DFT results

GdMg₂ (space group Fd3̄m, cubic) by r2SCAN meta-GGA => plasma energy 2.52 eV, root mean square (RMS) electron velocity on the Fermi surface 3.02 ×10⁵ m/s, ρ_0 × λ 24.9 ×10⁻¹⁶ Ω m²
Hf3Co4Ge2Si2 (space group Immm) by r2SCAN meta-GGA => plasma energy 2.15 eV, root mean square (RMS) electron velocity on the Fermi surface 2.58 ×10⁵ m/s, ρ_0 × λ 29.9 ×10⁻¹⁶ Ω m², plasma frequency along the direction where it is lowest 1.37 eV, max. plasma freq. 2.79 eV, product of bulk resistivity and mean free path (ρ_0λ) along the optimal axis 19.4 ×10⁻¹⁶ Ω m²
Ti₄Ta₂Ga₃C₃ (space group C2/c, monoclinic) by r2SCAN meta-GGA => plasma energy 3.04 eV, root mean square (RMS) electron velocity on the Fermi surface 3.77 ×10⁵ m/s, ρ_0 × λ 22.1 ×10⁻¹⁶ Ω m², plasma frequency along the direction where it is lowest 2.94 eV, max. plasma freq. 3.10 eV, product of bulk resistivity and mean free path (ρ_0λ) along the optimal axis 19.7 ×10⁻¹⁶ Ω m²
MgRhIn₅ (space group P4/mmm, tetragonal) by r2SCAN meta-GGA => plasma energy 6.02 eV, root mean square (RMS) electron velocity on the Fermi surface 8.87 ×10⁵ m/s, ρ_0 × λ 12.8 ×10⁻¹⁶ Ω m², plasma frequency along the direction where it is lowest 5.69 eV, max. plasma freq. 6.18 eV, product of bulk resistivity and mean free path (ρ_0λ) along the optimal axis 12.7 ×10⁻¹⁶ Ω m²
Sr₃InN (space group Pm3̄m, cubic) by r²SCAN+rVV10 => plasma energy 1.97 eV, root mean square (RMS) electron velocity on the Fermi surface 2.79 ×10⁵ m/s, ρ_0 × λ 38.1 ×10⁻¹⁶ Ω m²
Sc₂Ni₁₅Ir₂ (space group R3̄m, rhombohedral) by r2SCAN meta-GGA => plasma energy 3.20 eV, root mean square (RMS) electron velocity on the Fermi surface 2.22 ×10⁵ m/s, ρ_0 × λ 13.8 ×10⁻¹⁶ Ω m², plasma frequency along the direction where it is lowest 2.99 eV, max. plasma freq. 3.59 eV, product of bulk resistivity and mean free path (ρ_0λ) along the optimal axis 11.0 ×10⁻¹⁶ Ω m²
Y₆InS₄ (space group Cmcm, orthorhombic) by r2SCAN meta-GGA => plasma energy 2.33 eV, root mean square (RMS) electron velocity on the Fermi surface 3.39 ×10⁵ m/s, ρ_0 × λ 33.8 ×10⁻¹⁶ Ω m², plasma frequency along the direction where it is lowest 1.57 eV, max. plasma freq. 2.68 eV, product of bulk resistivity and mean free path (ρ_0λ) along the optimal axis 26.6 ×10⁻¹⁶ Ω m²
HfRu2Zn (space group P4/mmm) by r2SCAN meta-GGA => plasma energy 5.62 eV, root mean square (RMS) electron velocity on the Fermi surface 4.64 ×10⁵ m/s, ρ_0 × λ 8.00 ×10⁻¹⁶ Ω m², plasma frequency along the direction where it is lowest 5.27 eV, max. plasma freq. 6.27 eV, product of bulk resistivity and mean free path (ρ_0λ) along the optimal axis 6.25 ×10⁻¹⁶ Ω m²
Y12Ni6Sn (space group Im-3) by r2SCAN meta-GGA => plasma energy 1.75 eV, root mean square (RMS) electron velocity on the Fermi surface 1.83 ×10⁵ m/s, ρ_0 × λ 32.3 ×10⁻¹⁶ Ω m², spin polarization P of the electric current 1 %
Zr₂CoSi (space group Amm2, orthorhombic) by r2SCAN meta-GGA => plasma energy 2.33 eV, root mean square (RMS) electron velocity on the Fermi surface 2.34 ×10⁵ m/s, ρ_0 × λ 22.6 ×10⁻¹⁶ Ω m², plasma frequency along the direction where it is lowest 2.07 eV, max. plasma freq. 2.58 eV, product of bulk resistivity and mean free path (ρ_0λ) along the optimal axis 17.2 ×10⁻¹⁶ Ω m²
Ni₂Pd₄As₃ (space group Amm2, orthorhombic) by r2SCAN meta-GGA => plasma energy 3.97 eV, root mean square (RMS) electron velocity on the Fermi surface 3.78 ×10⁵ m/s, ρ_0 × λ 13.4 ×10⁻¹⁶ Ω m², plasma frequency along the direction where it is lowest 3.76 eV, max. plasma freq. 4.16 eV, product of bulk resistivity and mean free path (ρ_0λ) along the optimal axis 12.8 ×10⁻¹⁶ Ω m²
SrAg4Al9 (space group I4/mcm) by r2SCAN meta-GGA => plasma energy 4.39 eV, root mean square (RMS) electron velocity on the Fermi surface 6.25 ×10⁵ m/s, ρ_0 × λ 17.4 ×10⁻¹⁶ Ω m², plasma frequency along the direction where it is lowest 3.94 eV, max. plasma freq. 5.17 eV, product of bulk resistivity and mean free path (ρ_0λ) along the optimal axis 14.0 ×10⁻¹⁶ Ω m²
YSc₂Au₆ (space group C2/m, monoclinic) by r2SCAN meta-GGA => plasma energy 3.37 eV, root mean square (RMS) electron velocity on the Fermi surface 4.36 ×10⁵ m/s, ρ_0 × λ 20.7 ×10⁻¹⁶ Ω m², plasma frequency along the direction where it is lowest 3.23 eV, max. plasma freq. 3.63 eV, product of bulk resistivity and mean free path (ρ_0λ) along the optimal axis 19.0 ×10⁻¹⁶ Ω m²
CuPtAsSe2 (space group Cmc21) by r2SCAN meta-GGA => plasma energy 1.29 eV, root mean square (RMS) electron velocity on the Fermi surface 3.72 ×10⁵ m/s, ρ_0 × λ 117 ×10⁻¹⁶ Ω m², plasma frequency along the direction where it is lowest 1.02 eV, max. plasma freq. 1.53 eV, product of bulk resistivity and mean free path (ρ_0λ) along the optimal axis 89.1 ×10⁻¹⁶ Ω m²
Hf₃Co₈Au (space group P3m1, trigonal) by r2SCAN meta-GGA => plasma energy 2.62 eV, root mean square (RMS) electron velocity on the Fermi surface 1.78 ×10⁵ m/s, ρ_0 × λ 16.1 ×10⁻¹⁶ Ω m², plasma frequency along the direction where it is lowest 2.59 eV, max. plasma freq. 2.67 eV, product of bulk resistivity and mean free path (ρ_0λ) along the optimal axis 16.0 ×10⁻¹⁶ Ω m²
Y₂Pd₁₄B₅ (space group I4₁/amd, tetragonal) by r2SCAN meta-GGA => plasma energy 2.58 eV, root mean square (RMS) electron velocity on the Fermi surface 3.29 ×10⁵ m/s, ρ_0 × λ 26.0 ×10⁻¹⁶ Ω m², plasma frequency along the direction where it is lowest 1.83 eV, max. plasma freq. 2.88 eV, product of bulk resistivity and mean free path (ρ_0λ) along the optimal axis 21.0 ×10⁻¹⁶ Ω m²
Ti₃SiC (space group Pnma, orthorhombic) by r2SCAN meta-GGA => plasma energy 3.41 eV, root mean square (RMS) electron velocity on the Fermi surface 3.32 ×10⁵ m/s, ρ_0 × λ 14.7 ×10⁻¹⁶ Ω m², plasma frequency along the direction where it is lowest 1.82 eV, max. plasma freq. 5.16 eV, product of bulk resistivity and mean free path (ρ_0λ) along the optimal axis 6.73 ×10⁻¹⁶ Ω m²
ThOs₂ (space group Fd3̄m, cubic) by r2SCAN meta-GGA => plasma energy 2.74 eV, root mean square (RMS) electron velocity on the Fermi surface 2.52 ×10⁵ m/s, ρ_0 × λ 18.8 ×10⁻¹⁶ Ω m²
MgTiPt₁₄ (space group P4/mmm, tetragonal) by r2SCAN meta-GGA => plasma energy 4.43 eV, root mean square (RMS) electron velocity on the Fermi surface 3.23 ×10⁵ m/s, ρ_0 × λ 9.11 ×10⁻¹⁶ Ω m², plasma frequency along the direction where it is lowest 3.93 eV, max. plasma freq. 4.67 eV, product of bulk resistivity and mean free path (ρ_0λ) along the optimal axis 8.66 ×10⁻¹⁶ Ω m²
Nb₂V₂C₃ (space group C2/m, monoclinic) by r2SCAN meta-GGA => plasma energy 4.19 eV, root mean square (RMS) electron velocity on the Fermi surface 3.95 ×10⁵ m/s, ρ_0 × λ 11.8 ×10⁻¹⁶ Ω m², plasma frequency along the direction where it is lowest 3.62 eV, max. plasma freq. 4.49 eV, product of bulk resistivity and mean free path (ρ_0λ) along the optimal axis 10.6 ×10⁻¹⁶ Ω m²
Ba2Ni9B6 (space group R-3c) by r2SCAN meta-GGA => plasma energy 2.42 eV, root mean square (RMS) electron velocity on the Fermi surface 2.69 ×10⁵ m/s, ρ_0 × λ 24.7 ×10⁻¹⁶ Ω m², plasma frequency along the direction where it is lowest 2.12 eV, max. plasma freq. 2.92 eV, product of bulk resistivity and mean free path (ρ_0λ) along the optimal axis 19.4 ×10⁻¹⁶ Ω m²
La₆SbP₂S₃ (space group C2/m, monoclinic) by r²SCAN+rVV10 => plasma energy 3.44 eV, root mean square (RMS) electron velocity on the Fermi surface 5.80 ×10⁵ m/s, ρ_0 × λ 25.3 ×10⁻¹⁶ Ω m², plasma frequency along the direction where it is lowest 3.11 eV, max. plasma freq. 3.81 eV, product of bulk resistivity and mean free path (ρ_0λ) along the optimal axis 21.6 ×10⁻¹⁶ Ω m²
Pu₇O₁₂ (space group R3̄, rhombohedral) by r²SCAN+U => plasma energy 0.30 eV, root mean square (RMS) electron velocity on the Fermi surface 0.27 ×10⁵ m/s, ρ_0 × λ 167 ×10⁻¹⁶ Ω m², plasma frequency along the direction where it is lowest 0.27 eV, max. plasma freq. 0.33 eV, product of bulk resistivity and mean free path (ρ_0λ) along the optimal axis 137 ×10⁻¹⁶ Ω m²
La₂Co₂Ni₁₅ (space group R3̄m, rhombohedral) by r2SCAN meta-GGA => plasma energy 2.91 eV, root mean square (RMS) electron velocity on the Fermi surface 2.15 ×10⁵ m/s, ρ_0 × λ 16.9 ×10⁻¹⁶ Ω m², plasma frequency along the direction where it is lowest 2.89 eV, max. plasma freq. 2.95 eV, product of bulk resistivity and mean free path (ρ_0λ) along the optimal axis 15.9 ×10⁻¹⁶ Ω m²
BaCaZn₃ (space group Cmcm, orthorhombic) by r2SCAN meta-GGA => plasma energy 3.95 eV, root mean square (RMS) electron velocity on the Fermi surface 4.56 ×10⁵ m/s, ρ_0 × λ 16.3 ×10⁻¹⁶ Ω m², plasma frequency along the direction where it is lowest 3.35 eV, max. plasma freq. 4.27 eV, product of bulk resistivity and mean free path (ρ_0λ) along the optimal axis 13.9 ×10⁻¹⁶ Ω m²
La3Co4Ge4 (space group I-43m) by r2SCAN meta-GGA => plasma energy 1.84 eV, root mean square (RMS) electron velocity on the Fermi surface 2.39 ×10⁵ m/s, ρ_0 × λ 36.6 ×10⁻¹⁶ Ω m²
Ba₂Pt₆GeSb (space group R3̄m, rhombohedral) by r2SCAN meta-GGA => plasma energy 3.46 eV, root mean square (RMS) electron velocity on the Fermi surface 5.27 ×10⁵ m/s, ρ_0 × λ 23.3 ×10⁻¹⁶ Ω m², plasma frequency along the direction where it is lowest 2.20 eV, max. plasma freq. 3.95 eV, product of bulk resistivity and mean free path (ρ_0λ) along the optimal axis 18.2 ×10⁻¹⁶ Ω m²
TiTaCrRh (space group P4mm, tetragonal) by r2SCAN meta-GGA => plasma energy 2.72 eV, root mean square (RMS) electron velocity on the Fermi surface 3.44 ×10⁵ m/s, ρ_0 × λ 25.5 ×10⁻¹⁶ Ω m², plasma frequency along the direction where it is lowest 2.22 eV, max. plasma freq. 2.93 eV, product of bulk resistivity and mean free path (ρ_0λ) along the optimal axis 21.9 ×10⁻¹⁶ Ω m²
Mg₂NiPd (space group P4/mmm, tetragonal) by r2SCAN meta-GGA => plasma energy 5.99 eV, root mean square (RMS) electron velocity on the Fermi surface 8.56 ×10⁵ m/s, ρ_0 × λ 12.6 ×10⁻¹⁶ Ω m², plasma frequency along the direction where it is lowest 5.34 eV, max. plasma freq. 7.12 eV, product of bulk resistivity and mean free path (ρ_0λ) along the optimal axis 8.95 ×10⁻¹⁶ Ω m²
Ti₅Sn₃N (space group P6₃/mcm, hexagonal) by r2SCAN meta-GGA => plasma energy 2.23 eV, root mean square (RMS) electron velocity on the Fermi surface 2.13 ×10⁵ m/s, ρ_0 × λ 22.4 ×10⁻¹⁶ Ω m², plasma frequency along the direction where it is lowest 1.87 eV, max. plasma freq. 2.82 eV, product of bulk resistivity and mean free path (ρ_0λ) along the optimal axis 15.0 ×10⁻¹⁶ Ω m²
SrIr₂CuGa₄ (space group R3̄m, rhombohedral) by r2SCAN meta-GGA => plasma energy 4.89 eV, root mean square (RMS) electron velocity on the Fermi surface 5.41 ×10⁵ m/s, ρ_0 × λ 14.4 ×10⁻¹⁶ Ω m², plasma frequency along the direction where it is lowest 2.26 eV, max. plasma freq. 5.77 eV, product of bulk resistivity and mean free path (ρ_0λ) along the optimal axis 10.9 ×10⁻¹⁶ Ω m²
PtCuAuIn (space group I4̄m2, tetragonal) by r2SCAN meta-GGA => plasma energy 7.35 eV, root mean square (RMS) electron velocity on the Fermi surface 11.0 ×10⁵ m/s, ρ_0 × λ 10.7 ×10⁻¹⁶ Ω m², plasma frequency along the direction where it is lowest 6.50 eV, max. plasma freq. 8.80 eV, product of bulk resistivity and mean free path (ρ_0λ) along the optimal axis 7.65 ×10⁻¹⁶ Ω m²